First-principles data

The point defect Mg_i in Ge was studied in hybrid DFT (HSE06) (remark: further charges may be stable), where its transition level above valence band (+2/+1) equals 0.77 eV, its transition level below conduction band (+2/+1) equals 0.00 eV, its transition level above valence band (+1/0) equals 0.77 eV and its transition level below conduction band (+1/0) equals 0.00 eV.
CaFeNiO9P2 (Pnma, #62) was studied in r2SCAN+U, where its energy above hull equals 45 meV/atom and its density equals 3.64 g/cm³.
Within DFT (r2SCAN), Sc3Ag2In (P4/mmm) is found to have a field gradient Vzz (Ag) of 2.42 ×10²¹ V/m², a field gradient's asymmetry (Ag) of 0.00, a field gradient Vzz (In) of -5.86 ×10²¹ V/m², a field gradient's asymmetry (In) of 0.00, a quadrupole coupling size (In) of 109 MHz and a highest NQR line (In) of 18.2 MHz.
Within r2SCAN + SOC, holes in MgMo2O7 (P2_1/c, #14) (remark: The holes are so heavy that they may hop rather than move in bands, which the calculation assumes) is found to have a Seebeck coefficient at 900 K (doping 1e+18 per cm³) of 869 μV/K, a Seebeck coefficient at 900 K (doping 1e+19 per cm³) of 671 μV/K, a Seebeck coefficient at 900 K (doping 1e+20 per cm³) of 472 μV/K and a Seebeck coefficient at 900 K (doping 1e+21 per cm³) of 274 μV/K.
Within r2SCAN+rVV10, matlockite-type BaBrF (P4/nmm) (at 300 K) is found to have a cubic forces at classical thermal displacements percent of harmonic of 20, a four phonon percent of heat carrying phonons scattering of 14 and a tunnelling percent of conductivity of 4.
Within AM05, NbRu2Ni (P4/mmm) is found to have a lowest optical phonon at the zone centre (negative if imaginary) of 162.8 cm⁻¹.
Holes in Li3PrSb2 (P-3m1, #164) was studied in r2SCAN + SOC (remark: The undoped crystal's own electrons and holes change the coefficient by 10 μV/K or more up to 10¹⁹ per cm³ at 300 K, up to 10²⁰ at 600 K and up to 10²⁰ at 900 K, and the second set's often at heavier doping and lower temperature too. Those values, of which some even have their sign reversed, hang on the overlap, and on giving electrons and holes the same relaxation time. r2SCAN can close a real gap. In the DFT code and without spin-orbit coupling, HSE06 gives these bands a gap of 0.07 eV), where its Seebeck coefficient at 600 K (doping 1e+18 per cm³) equals -35 μV/K, its Seebeck coefficient at 600 K (doping 1e+19 per cm³) equals -26 μV/K, its Seebeck coefficient at 600 K (doping 1e+20 per cm³) equals 57 μV/K and its Seebeck coefficient at 600 K (doping 1e+21 per cm³) equals 45 μV/K.
Mo2VW3 (P4/mmm, #123) (at the lattice parameters of VNb2W3) was studied in DFT (PBEsol), where its lowest optical phonon at the zone centre (negative if imaginary) equals 87.98 cm⁻¹.
Ba2CeCrO6 (I4/mmm, #139) was studied in r2SCAN+U, where its energy above hull equals 43 meV/atom and its density equals 6.48 g/cm³.
Within r2SCAN+rVV10, Sn2Se2S (Immm) is found to have an elastic constant (C44) of 9.9 GPa, an elastic constant (C55) of 19.8 GPa and an elastic constant (C66) of 20.8 GPa.
Sc6NiSi2 (P-62m) was studied in DFT (r2SCAN), where its reflectance (450 nm) equals 46 %, its reflectance (550 nm) equals 45 %, its reflectance (633 nm) equals 39 % and its reflectance (650 nm) equals 41 %.
Within DFT (r2SCAN), BCu2InS4 (I-4, #82) is found to have a rms displacement along one axis (B, 0 K) of 5.9 pm, a rms displacement along one axis (B, 300 K) of 8.4 pm, a rms displacement along one axis (S, 0 K) of 4.8 pm, a rms displacement along one axis (S, 300 K) of 8.3 pm, a rms displacement along one axis (Cu, 0 K) of 5.3 pm and a rms displacement along one axis (Cu, 300 K) of 11.7 pm.
La2MgO6Ti (R-3, #148) was studied in DFT (PBEsol), where its lowest optical phonon at the zone centre (negative if imaginary) equals -50.47 cm⁻¹, its mean electronic relative permittivity equals 5.320, its long-wavelength refractive index (mean over directions) equals 2.307 and its birefringence (extraordinary less ordinary index) equals -0.069.
Within r2SCAN+U, Al4Mo6O15 (R-3c, #167) is found to have a largest atomic moment of 1.67 μB and a lead of parallel spins over the best other order of -437 meV per magnetic atom.
Ca2(CN2)F2 (P-3m1) (at 600 K) was studied in DFT (r2SCAN), where its lattice thermal conductivity (a) equals 3.7 W/(m K), its lattice thermal conductivity (b) equals 3.7 W/(m K) and its lattice thermal conductivity (c) equals 2.4 W/(m K).
Within DFT (r2SCAN), Hf6N2O (P-31m, #162) is found to have an energy of formation of -1.52 eV/atom.
Within DFT (r2SCAN), AlGa2Sc5 (I4/mcm, #140) is found to have a mean Bader charge (Sc) of 1.34 e, a mean Bader charge (Ga) of -2.03 e and a mean Bader charge (Al) of -2.59 e.
Within DFT (r2SCAN), ScMg2Ag3 (P4/mmm) is found to have an energy of formation of -0.23 eV/atom.
Pt(001) on top of fluorite-structured CaF2(111) was studied in r2SCAN+rVV10, where its spacing equals 2.43 Å.
Within SevenNet-l3i5 (machine-learned potential), Bi2PtZr6 (P-62m, #189) is found to have an elastic constant C44 of 34.46 GPa, a highest zone-centre vibration of the computed cell of 203.5 cm⁻¹, a Poisson's ratio (Hill average) of 0.397, a longitudinal speed of sound in a polycrystal of 3.849 km/s, a transverse speed of sound in a polycrystal of 1.591 km/s and an elastic Debye temperature of 188.3 K.
The point defect N_O in pseudobrookite-type MgO5Ti2 (8f (0, 0.31, 0.06), growth conditions giving the lowest defect formation energy) was studied in r2SCAN with HSE06 band edges, where its formation energy with Fermi level in mid gap equals 2.25 eV.
Within DFT (r2SCAN), AlHf6Zn (P4/mmm, #123) is found to have a nearest neighbours (Hf–Hf) of 3.03 Å, a nearest neighbours (Hf–Al) of 3.04 Å and a nearest neighbours (Hf–Zn) of 3.04 Å.
Hf2Re3Ta (R-3m, #166) was studied in DFT (r2SCAN), where its volume equals 17.7 Å³/atom.
Nb (Im-3m) (-1% biaxial strain in the (001) plane) was studied in PBEsol+DMFT, where its largest lasting moment of a d shell in the paramagnet equals 0.103 μB, its largest instantaneous moment of a d shell equals 1.743 μB and its mass enhancement of the quasiparticles equals 1.117.
Within DFT (r2SCAN), the (11-20) surface plane of Al2IrLa (R3m, #160) (film thickness 4.4 Å) is found to have a density of states within about 0.2 eV of the Fermi level of 0.735 states/eV per atom.
Within DFT (r2SCAN), FeLa3Zn (C2/m, #12) is found to have an elastic constant (C46) of 3.1 GPa.
Within hybrid DFT (HSE06), NiHf2S4 (Cm) is found to have a calculated least direct gap of 0.88 eV, a calculated band gap with spin-orbit coupling of 0.87 eV and a calculated least direct gap with spin-orbit coupling of 0.89 eV.
Cl6Na2U (P4_2/mnm, #136) was studied in r2SCAN+U shifted to the HSE06 gap, where its refractive index at 589 nm (across c) equals 1.70 and its refractive index at 589 nm (along c) equals 1.72.
The (010) surface plane of BrLiO2Po (P2_1/m, #11) (film thickness 8.2 Å) was studied in HSEsol, where its calculated smallest direct gap equals 3.822 eV.
Within DFT (r2SCAN), MgO6PdTe (P-31c, #163) (temperature: 600 K) is found to have a lattice thermal conductivity (a) of 9.8 W/(m K), a lattice thermal conductivity (b) of 9.8 W/(m K) and a lattice thermal conductivity (c) of 3.0 W/(m K).
Within r2SCAN + SOC, electrons in Bi3Sr2 (Pnna, #52) (remark: The undoped crystal's own electrons and holes change the coefficient by 10 μV/K or more up to 10²¹ per cm³ at 300 K, up to 10²¹ at 600 K and up to 10²¹ at 900 K, and the second set's often at heavier doping and lower temperature too. Those values hang on the overlap, and on giving electrons and holes the same relaxation time. r2SCAN can close a real gap. HSE06 gives these bands no gap) is found to have a highest power factor over relaxation time (300 K) of 0.75 ×10¹⁰ W/(m K² s), a highest power factor over relaxation time (600 K) of 2.2 ×10¹⁰ W/(m K² s) and a highest power factor over relaxation time (900 K) of 3.9 ×10¹⁰ W/(m K² s).
AsBaO6Rh (P312, #149) (temperature: 600 K) was studied in DFT (r2SCAN), where its lattice thermal conductivity equals 3.4 W/(m K), its isotopically pure lattice thermal conductivity equals 3.4 W/(m K), its lattice thermal conductivity in 100 nm grains equals 2.9 W/(m K), its lattice thermal diffusivity equals 1.3 mm²/s, its isochoric heat capacity equals 2.67 MJ/(m³ K) and its heat capacity weighted anharmonic linewidth percent of frequency equals 3.4.